BaIr2In5 [Immm]; DFT (PBEsol); unit-cell volume (Z = 2) 378.0 Å³; volume per atom 23.63 Å³
Ca3YMn4O12 [Pm, no. 6]; r²SCAN+U; unit-cell volume 211.8 Å³; number of atoms in the cell 20
CoNi2Ga3 [P4/mmm, no. 123]; PET-OMat-S (machine-learned potential); unit-cell volume (Z = 1) 73.44 Å³
BaYZn4 [C2/m, no. 12]; SG4; unit-cell volume (Z = 2) 275.1 Å³; volume per atom 22.93 Å³